Calculated properties

* Mg2Au3Zn (P4/mmm), (001) surface, ending in half a plane of Zn over Au: r2SCAN azimuthally averaged tensile surface stress 0.4 N/m
* BaMgSn2Se6 (P-1): r2SCAN ρ 4.29 g/cm³, ΔE vs. competing phases 92 meV per atom, cohesive energy 3.50 eV/atom
* Cs3NaMg4Te4Cl4 (P-43m): r2SCAN+rVV10 cell volume per atom 36.0 Å3/atom
* monolayer ZrNCl on Ru(11-20): r2SCAN+rVV10 unrelaxed W_sep 0.845 J m⁻², interlayer distance 2.455 angstrom, contact work function 4.405 eV, ΔE_vac on adding the sheet 0.227 eV
* Cu2CrAlO4 (C2/m): AM05 max. atomic spin moment ms 2.533 μB
* 15R-BaMnO3 (R-3m), neutral O vacancy, site 18h at 0.15 0.85 0.6, O-rich: r2SCAN+U change in net magnetic moment 0.0 μB
* La2CuIn3 (Pmm2): r2SCAN stiffness coefficient c44 38.3 GPa, stiffness coefficient c55 39.0 GPa, stiffness coefficient c66 42.1 GPa
* half-Heusler ZrIrAs (F-43m): r2SCAN G 68 GPa, E 179 GPa